{"compound": "BaCuSF", "space_group": "P4/nmm", "system": "excess electron self-trapped as a small polaron", "method": "DFT (r2SCAN)", "remark": "no self-trapped carrier was found", "stabilisation energy of the self-trapped state [eV]": 0.00}
{"compound": "Cu4Zn3Al2", "space_group": "P-3m1", "method": "DFT (r2SCAN)", "elastic stiffness C11 [GPa]": 252, "elastic stiffness C12 [GPa]": 93.3, "elastic stiffness C13 [GPa]": 54.4, "elastic stiffness C33 [GPa]": 277, "elastic stiffness C44 [GPa]": 45.6, "elastic stiffness C14 [GPa]": -46.8}
{"compound": "Sr2Rh3CuBi4", "space_group": "P-4m2", "method": "r2SCAN+rVV10", "N(EF) [per eV per atom]": 0.61}
{"compound": "Fe0.39Co0.34B0.27 metallic glass", "method": "DFT (r2SCAN)", "remark": "a learned potential made the glass", "density (d) [g/cm3]": 7.643, "mean number of nearest neighbours": 12.11, "average bond distance [Å]": 2.400, "ΔE_form [eV per atom]": -0.029}